Computed values

1. ScZr5Ru4 (P4/mmm): r2SCAN states at the Fermi level per eV per atom of its element (Sc 3d) 0.84, states at the Fermi level per eV per atom of its element (Zr 4d) 0.42, states at the Fermi level per eV per atom of its element (Ru 4d) 0.21
2. Er3RuC4 (Immm, #71): r2SCAN (remark: 4f moments left out) net moment 0.0 μB/atom
3. Y3Cu3Al8 (Immm, #71): r2SCAN elastic constant (C44) 66.7 GPa, elastic constant (C55) 78.0 GPa, elastic constant (C66) 67.4 GPa
4. La2PdAl6Si4 (R-3m, #166): r2SCAN wavelength (dip in reflectance) 500 nm, reflectance (dip in reflectance) 46 %
5. Ta6Mo5Ga (Immm, #71): r2SCAN states at the Fermi level 0.57 per eV per atom
6. GeIr2O6 (Pbcn, #60): r2SCAN density 10.06 g/cm³, energy above competing phases 118 meV/atom, cohesive energy 5.03 eV/atom, states at Fermi level 0.10 per eV per atom
7. Zr3Ni4Ge2 (P-62m, #189): r2SCAN volume 15 Å³/atom
8. Y6CoO12 (R-3), on the lattice of Sc6CoO12: PBEsol (remark: without LO-TO splitting) top optical phonon 759 cm-1
9. Mn2Zn6Ge (C2/m, #12): r2SCAN elastic constant (C44) 55.0 GPa, elastic constant (C55) 54.8 GPa, elastic constant (C66) 51.9 GPa, elastic constant (C15) 1.3 GPa, elastic constant (C25) -0.6 GPa, elastic constant (C35) 2.5 GPa
10. TiMo3S4Te4 (P3m1, #156): optB88-vdW density of states within about 0.4 eV of the Fermi level 0.373 states/eV per atom
11. Sb2S3 (100)/CuInS2 (110) interface: r2SCAN+rVV10 work of separation 0.357 J/m², shortest distance across 2.89 Å, interface dipole -0.636 eV
12. AcSbS3 (P21/m): r2SCAN+rVV10 shifted to the HSE06 gap refractive index at 589 nm (at 3° from c) 2.71, refractive index at 589 nm (along b) 2.87, refractive index at 589 nm (nearly perpendicular to the bc plane) 3.12